DFT results

According to r2SCAN, 119Sn Mössbauer spectroscopy of CaSnGe2O6 (C2/c, no. 15) has a Sn Mössbauer isomer shift with respect to CaSnO3 or SnO2 of 3.14 mm/s, a Sn quadrupole splitting of 2.10 mm/s, a Sn-site V_zz of -25.2 ×10²¹ V/m² and a Sn-site field-gradient asymmetry parameter of 0.14.
At the r2SCAN level, the 119Sn Mössbauer spectrum of CrSnIrO6 (P42nm) shows a Sn Mössbauer isomer shift with respect to CaSnO3 or SnO2 of 0.24 mm/s, a Sn quadrupole splitting of -0.63 mm/s, a Sn-site V_zz of 7.52 ×10²¹ V/m² and a Sn-site field-gradient asymmetry parameter of 0.27.
According to r2SCAN, 119Sn Mössbauer spectroscopy of SrCrSn(PO4)3 (R-3, no. 148) has a Sn Mössbauer isomer shift with respect to CaSnO3 or SnO2 of -0.25 mm/s, a Sn quadrupole splitting of 0.11 mm/s, a Sn-site V_zz of -1.28 ×10²¹ V/m² and a Sn-site field-gradient asymmetry parameter of 0.00.
According to r2SCAN, 119Sn Mössbauer spectroscopy of BaPd2SnAs (I4/mmm, no. 139) has a Sn Mössbauer isomer shift with respect to CaSnO3 or SnO2 of 1.92 mm/s, a Sn quadrupole splitting of 1.26 mm/s, a Sn-site V_zz of -15.2 ×10²¹ V/m² and a Sn-site field-gradient asymmetry parameter of 0.00.
According to r2SCAN, 119Sn Mössbauer spectroscopy of CuCrSnS4 (Imma, no. 74) has a Sn Mössbauer isomer shift with respect to CaSnO3 or SnO2 of 1.33 mm/s, a Sn quadrupole splitting of 0.19 mm/s, a Sn-site V_zz of -2.33 ×10²¹ V/m² and a Sn-site field-gradient asymmetry parameter of 0.20.
According to r2SCAN, 119Sn Mössbauer spectroscopy of LaPt4Sn (F-43m, no. 216) has a Sn Mössbauer isomer shift with respect to CaSnO3 or SnO2 of 2.55 mm/s and a Sn quadrupole splitting of 0.00 mm/s.
According to r2SCAN, 119Sn Mössbauer spectroscopy of TiCoRhSn (F-43m, no. 216) has a Sn Mössbauer isomer shift with respect to CaSnO3 or SnO2 of 1.18 mm/s and a Sn quadrupole splitting of 0.00 mm/s.
According to r2SCAN, 119Sn Mössbauer spectroscopy of Nb6VSn (Cmmm, no. 65) has a Sn Mössbauer isomer shift with respect to CaSnO3 or SnO2 of 1.44 mm/s, a Sn quadrupole splitting of 0.68 mm/s, a Sn-site V_zz of -8.17 ×10²¹ V/m² and a Sn-site field-gradient asymmetry parameter of 0.17.
At the r2SCAN level, 119Sn Mössbauer spectroscopy of Ba3In2Sn2 (C2/m, no. 12) shows a Sn Mössbauer isomer shift with respect to CaSnO3 or SnO2 of 2.07 mm/s, a Sn quadrupole splitting of -1.54 mm/s, a Sn-site V_zz of 16.5 ×10²¹ V/m² and a Sn-site field-gradient asymmetry parameter of 0.90.
According to r2SCAN+rVV10, 119Sn Mössbauer spectroscopy of RhSnS3 (P21/m, no. 11) has a Sn Mössbauer isomer shift with respect to CaSnO3 or SnO2 of 2.37 mm/s, a Sn quadrupole splitting of 0.36 mm/s, a Sn-site V_zz of -4.38 ×10²¹ V/m² and a Sn-site field-gradient asymmetry parameter of 0.18.
According to r2SCAN, 119Sn Mössbauer spectroscopy of Hf4SnS8 (R-3m, no. 166) has a Sn Mössbauer isomer shift with respect to CaSnO3 or SnO2 of 3.99 mm/s, a Sn quadrupole splitting of 0.25 mm/s, a Sn-site V_zz of -3.06 ×10²¹ V/m² and a Sn-site field-gradient asymmetry parameter of 0.00.
At the r2SCAN level, the 119Sn Mössbauer spectrum of HfSnF6 (C2/m) shows a Sn Mössbauer isomer shift with respect to CaSnO3 or SnO2 of 4.71 mm/s, a Sn quadrupole splitting of -0.01 mm/s, a Sn-site V_zz of 0.144 ×10²¹ V/m² and a Sn-site field-gradient asymmetry parameter of 0.06.
According to r2SCAN, 119Sn Mössbauer spectroscopy of Pd4Zn2GaSn (P4/mmm, no. 123) has a Sn Mössbauer isomer shift with respect to CaSnO3 or SnO2 of 1.41 mm/s, a Sn quadrupole splitting of 0.33 mm/s, a Sn-site V_zz of -3.95 ×10²¹ V/m² and a Sn-site field-gradient asymmetry parameter of 0.00.
According to r2SCAN, 119Sn Mössbauer spectroscopy of Sr2Au4Zn3Sn (P-4m2, no. 115) has a Sn Mössbauer isomer shift with respect to CaSnO3 or SnO2 of 1.88 mm/s, a Sn quadrupole splitting of 0.59 mm/s, a Sn-site V_zz of -7.13 ×10²¹ V/m² and a Sn-site field-gradient asymmetry parameter of 0.00.
At the r2SCAN level, 119Sn Mössbauer spectroscopy of La3Rh2PtSn3 (P-62m, no. 189) shows a Sn Mössbauer isomer shift with respect to CaSnO3 or SnO2 of 1.83 mm/s, a Sn quadrupole splitting of -0.83 mm/s, a Sn-site V_zz of 9.40 ×10²¹ V/m² and a Sn-site field-gradient asymmetry parameter of 0.62.
At the r2SCAN+rVV10 level, 119Sn Mössbauer spectroscopy of C16H16Cl2O2Sn (Cc, no. 9) shows a Sn Mössbauer isomer shift with respect to CaSnO3 or SnO2 of 1.43 mm/s, a Sn quadrupole splitting of -4.23 mm/s, a Sn-site V_zz of 50.9 ×10²¹ V/m² and a Sn-site field-gradient asymmetry parameter of 0.12.
At the r2SCAN level, the 119Sn Mössbauer spectrum of TiNbSn4 (I4/mcm) shows a Sn Mössbauer isomer shift with respect to CaSnO3 or SnO2 of 2.08 mm/s, a Sn quadrupole splitting of 1.97 mm/s, a Sn-site V_zz of -23.1 ×10²¹ V/m² and a Sn-site field-gradient asymmetry parameter of 0.40.
According to r2SCAN, 119Sn Mössbauer spectroscopy of SrPd4GaSn2 (R-3m, no. 166) has a Sn Mössbauer isomer shift with respect to CaSnO3 or SnO2 of 1.76 mm/s, a Sn quadrupole splitting of -0.78 mm/s, a Sn-site V_zz of 9.38 ×10²¹ V/m² and a Sn-site field-gradient asymmetry parameter of 0.00.
According to r2SCAN, 119Sn Mössbauer spectroscopy of NaTiSn(PO4)3 (R3c, no. 161) has a Sn Mössbauer isomer shift with respect to CaSnO3 or SnO2 of -0.37 mm/s, a Sn quadrupole splitting of -0.07 mm/s, a Sn-site V_zz of 0.87 ×10²¹ V/m² and a Sn-site field-gradient asymmetry parameter of 0.00.
According to r2SCAN, the 119Sn Mössbauer spectrum of SrNi4Sn2 (I4/mcm) has a Sn Mössbauer isomer shift with respect to CaSnO3 or SnO2 of 1.50 mm/s, a Sn quadrupole splitting of -0.88 mm/s, a Sn-site V_zz of 9.99 ×10²¹ V/m² and a Sn-site field-gradient asymmetry parameter of 0.63.
At the r2SCAN level, the 119Sn Mössbauer spectrum of Sc5Sn3S (P63/mcm) shows a Sn Mössbauer isomer shift with respect to CaSnO3 or SnO2 of 1.82 mm/s, a Sn quadrupole splitting of -1.05 mm/s, a Sn-site V_zz of 12.5 ×10²¹ V/m² and a Sn-site field-gradient asymmetry parameter of 0.23.
At the r2SCAN level, the 119Sn Mössbauer spectrum of BaPd2GaSn (P4/nmm) shows a Sn Mössbauer isomer shift with respect to CaSnO3 or SnO2 of 2.03 mm/s, a Sn quadrupole splitting of 1.10 mm/s, a Sn-site V_zz of -13.3 ×10²¹ V/m² and a Sn-site field-gradient asymmetry parameter of 0.00.
At the r2SCAN level, 119Sn Mössbauer spectroscopy of LaAu3Sn (Cmcm, no. 63) shows a Sn Mössbauer isomer shift with respect to CaSnO3 or SnO2 of 2.34 mm/s, a Sn quadrupole splitting of 1.05 mm/s, a Sn-site V_zz of -12.3 ×10²¹ V/m² and a Sn-site field-gradient asymmetry parameter of 0.43.
At the r2SCAN+rVV10 level, 119Sn Mössbauer spectroscopy of Fr6SnBr8 (R-3, no. 148) shows a Sn Mössbauer isomer shift with respect to CaSnO3 or SnO2 of 4.21 mm/s, a Sn quadrupole splitting of -0.08 mm/s, a Sn-site V_zz of 0.98 ×10²¹ V/m² and a Sn-site field-gradient asymmetry parameter of 0.00.